DFT results

With r²SCAN, we obtain for Ba4Pd2Ag5 (space group P2/m) a calculated band gap of 0.00 eV.
With r²SCAN, we obtain for Sr2TiPt4Ga3 (space group P-4m2) a calculated band gap of 0.00 eV.